At the r²SCAN+rVV10 level, LaBi3O9 [#162] shows a unit-cell volume of 401.2 Å³, a number of formula units Z of 2 and a volume per atom of 15.43 Å³. At the HSE06 hybrid DFT level, Ge5Te6 [R-3m] shows a conventional cell volume (hexagonal axes, Z = 3) of 911.8 Å³.